Simulation summary

Ta2TiMoSi4 [Pmm2] (-0.5% uniaxial strain along [010]) was studied in HSE06, where its volume equals 15.2 Å^3/atom.
Within r2SCAN, tetragonal Pd8Ga [I4/mmm, No. 139] is found to have a volume of 14.9 Å^3/atom.